{"compound": "HgZnF6", "space_group": "P-1, triclinic", "method": "r2SCAN", "energy above hull [meV/atom]": 73, "cohesive energy [eV/atom]": 2.47, "states at Fermi level [per eV per atom]": 0.17, "unenhanced Sommerfeld coefficient [mJ/(mol K²)]": 3.20, "density [g/cm³]": 5.53, "formation energy with spin-orbit coupling [eV/atom]": -1.580}
{"compound": "Ni5SnS2", "space_group": "I4/mmm", "method": "r2SCAN+rVV10", "energy above hull [meV/atom]": 24, "cohesive energy [eV/atom]": 4.60, "states at Fermi level [per eV per atom]": 0.41, "unenhanced Sommerfeld coefficient [mJ/(mol K²)]": 7.68, "density [g/cm³]": 6.93, "formation energy with spin-orbit coupling [eV/atom]": -0.330}
{"compound": "Na3Mn2InSe6", "space_group": "C2/m, monoclinic", "method": "r2SCAN", "energy above hull [meV/atom]": 17, "cohesive energy [eV/atom]": 3.26, "states at Fermi level [per eV per atom]": 0.39, "unenhanced Sommerfeld coefficient [mJ/(mol K²)]": 11.0, "density [g/cm³]": 4.75}
{"compound": "Ca3MgAu3", "space_group": "Cmcm, orthorhombic", "method": "r2SCAN", "energy above hull [meV/atom]": 40, "cohesive energy [eV/atom]": 3.34, "states at Fermi level [per eV per atom]": 0.54, "unenhanced Sommerfeld coefficient [mJ/(mol K²)]": 8.96, "density [g/cm³]": 7.05, "formation energy with spin-orbit coupling [eV/atom]": -0.753}
{"compound": "Ba4CuZn4", "space_group": "P42/nmc, tetragonal", "method": "r2SCAN+rVV10", "energy above hull [meV/atom]": 90, "cohesive energy [eV/atom]": 2.28, "states at Fermi level [per eV per atom]": 0.81, "unenhanced Sommerfeld coefficient [mJ/(mol K²)]": 17.19, "density [g/cm³]": 5.10}
{"compound": "LaPt3Au9", "space_group": "C2/m", "method": "r2SCAN", "energy above hull [meV/atom]": 49, "cohesive energy [eV/atom]": 4.28, "states at Fermi level [per eV per atom]": 0.26, "unenhanced Sommerfeld coefficient [mJ/(mol K²)]": 8.1, "density [g/cm³]": 17, "formation energy with spin-orbit coupling [eV/atom]": -0.293}
{"compound": "Sc4IrGa3", "space_group": "P4/mmm, tetragonal", "method": "r2SCAN", "energy above hull [meV/atom]": 29, "cohesive energy [eV/atom]": 4.73, "states at Fermi level [per eV per atom]": 0.43, "unenhanced Sommerfeld coefficient [mJ/(mol K²)]": 8.16, "density [g/cm³]": 6.66, "formation energy with spin-orbit coupling [eV/atom]": -0.759}
{"compound": "Ca2Pd2Ga", "space_group": "C2/c, monoclinic", "method": "r2SCAN", "energy above hull [meV/atom]": 0.0, "cohesive energy [eV/atom]": 3.84, "states at Fermi level [per eV per atom]": 0.23, "unenhanced Sommerfeld coefficient [mJ/(mol K²)]": 2.75, "density [g/cm³]": 5.65}